crystal & space group & system & theory & remark & result \\
\hline
NICl6 & P-421m & - & HSE06+D3 & - & calculated smallest direct gap 2.718 eV \\
RbH$_{2}$PO$_{4}$·H$_{2}$O & P2$_{1}$/c, No. 14 & - & DFT (r2SCAN) & - & strongest infrared line 2964 cm-1; strongest infrared line's intensity 2530 km/mol; total infrared intensity 11291 km/mol; highest polar longitudinal frequency 3704 cm-1 \\
MgZr$_{3}$ & P4/mmm, No. 123 & - & DFT (r2SCAN) & - & shear modulus 36.9 GPa; Young's modulus 95.1 GPa; Poisson ratio 0.29; density 5.34 g/cm³; hydrostatic bulk modulus 74.6 GPa; universal anisotropy index 1.6 \\
YZnNiSn$_{2}$ & I-4m2, No. 119 & with the lattice vectors of YZnNiGe$_{2}$ & DFT (r2SCAN) & - & density of states within about 0.2 eV of the Fermi level 0.196 states/eV per atom \\
Pb2CdRuO6 & P21/c & - & DFT (r2SCAN) & - & volume 13.4 Å³/atom \\
LaY$_{2}$Al & Amm2, No. 38 & - & DFT (r2SCAN) & - & states at the Fermi level 1.05 per eV per atom \\
FeIn$_{2}$TiO$_{6}$ & P1, No. 1 & - & r²SCAN+U & Some of its fitted couplings may be false, so none of these values can be relied on & mean spins with what they induce (Fe) 4 μB \\
ScPo & P6$_{3}$/mmc, No. 194 & (10-12) surface plane & DFT (r2SCAN) & - & work function 3.08 eV \\
trigonal BaZnO$_{2}$(01-12) with a face-centered cubic Au(110) overlayer, coincidence cell 2 & - & - & r²SCAN+rVV10 & this method failed a lab check: work of separation & work of separation 1.23 J/m² \\
Zr$_{5}$S$_{4}$ & I4/m, No. 87 & at 5 GPa & GFN1-xTB (tight binding) & - & density of states within about 0.2 eV of the Fermi level 2.090 states/eV per atom \\
RaMnO$_{2}$Br & Cmcm, No. 63 & - & hybrid DFT (HSE06) & - & sizes of the largest moments within atomic spheres (Mn) 3.23 μB \\
TlZnCrSe$_{3}$ & P2$_{1}$/m, No. 11 & - & DFT (r2SCAN) & - & nearest neighbours (Zn–Se) 2.40 Å; nearest neighbours (Cr–Se) 2.49 Å; nearest neighbours (Tl–Se) 3.25 Å \\
P-3m1 HfS2(0001) on Pnma GeSe(100) & - & - & r²SCAN+rVV10 with HSE06 band edges & - & valence offset (film less substrate) -1.43 eV; conduction offset (film less substrate) -0.917 eV \\
BaSnV2O8 & P-3 & at 300 K & DFT (r2SCAN) & - & lattice thermal conductivity (a) 1.4 W/(m K); lattice thermal conductivity (b) 1.4 W/(m K); lattice thermal conductivity (c) 0.95 W/(m K) \\
RbPaOBr$_{4}$ & C2/m, No. 12 & - & r²SCAN+rVV10 shifted to the HSE06 gap & - & refractive index at long wavelengths 1.88; electronic permittivity 3.53; refractive index at 589 nm 1.93; birefringence at long wavelengths 0.127; birefringence at 589 nm 0.154; Abbe number 22 \\
SrY$_{4}$Au$_{5}$ & P4/mmm, No. 123 & - & DFT (r2SCAN) & - & field gradient Vzz (Sr) -4.66 ×10²¹ V/m²; field gradient's asymmetry (Sr) 0.00; quadrupole coupling size (Sr) 34.4 MHz; highest NQR line (Sr) 5.73 MHz \\